At the GGA-PBE level, Au3Tl2Bi (space group P-6m2) shows a mass density of 12.46 g/cc, a decomposition energy (negative if stable) of 105 meV per atom, a cohesive energy of 2.56 eV per atom and a density of states at the Fermi level of 0.47 per eV per atom.
At the r²SCAN level, trigonal Ce1 Cs2 F6 (space group No. 164) shows a mass density of 4.62 g/cc, a decomposition energy (negative if stable) of -2 meV per atom and a cohesive energy of 4.79 eV per atom.
At the r²SCAN level, cubic Ag1 Pt1 Y2 (space group No. 225) shows a mass density of 8.99 g/cc, a decomposition energy (negative if stable) of 36 meV per atom, a cohesive energy of 5.01 eV per atom and a density of states at the Fermi level of 0.61 per eV per atom.
According to GGA-PBE, TiMnCo2Sb2 (space group I-42d) has a mass density of 7.61 g/cc, a decomposition energy (negative if stable) of 43 meV per atom, a cohesive energy of 4.43 eV per atom and a density of states at the Fermi level of 0.54 per eV per atom.
At the r2SCAN+rVV10 level, cubic Cd1 La2 Te4 (space group No. 227) shows a mass density of 5.48 g/cc, a decomposition energy (negative if stable) of 113 meV per atom and a cohesive energy of 4.21 eV per atom.
According to r²SCAN, trigonal S8 Ta3 Ti1 (space group No. 164) has a mass density of 5.74 g/cc, a decomposition energy (negative if stable) of 8 meV per atom, a cohesive energy of 5.62 eV per atom and a density of states at the Fermi level of 0.46 per eV per atom.
At the r2SCAN+rVV10 level, orthorhombic Be1 Os1 Th1 (space group No. 74) shows a mass density of 13.92 g/cc, a cohesive energy of 6.40 eV per atom and a density of states at the Fermi level of 0.531 per eV per atom.
At the optB88-vdW level, trigonal Br3 Ca1 I3 Mg2 (space group No. 157) shows a mass density of 4.02 g/cc.
At the r²SCAN level, rhombohedral Ba1 C1 O3 (space group No. 160) shows a mass density of 4.38 g/cc and a cohesive energy of 6.06 eV per atom. Measurements on Ba1 C1 O3 (witherite, Pnma) find a density of 4.29 g/cm³ (specific gravity).
According to r²SCAN, Cs2PaF7 (space group Pmmn) has a mass density of 4.56 g/cc, a decomposition energy (negative if stable) of 28 meV per atom and a cohesive energy of 5.13 eV per atom.
At the r²SCAN level, orthorhombic Ba3 O7 Sr4 (space group No. 71) shows a mass density of 5.47 g/cc, a decomposition energy (negative if stable) of 36 meV per atom and a cohesive energy of 5.22 eV per atom.
At the r²SCAN level, cubic Ir2 Li1 Sb1 (space group No. 225) shows a mass density of 14.61 g/cc, a decomposition energy (negative if stable) of 96 meV per atom, a cohesive energy of 4.86 eV per atom and a density of states at the Fermi level of 0.48 per eV per atom.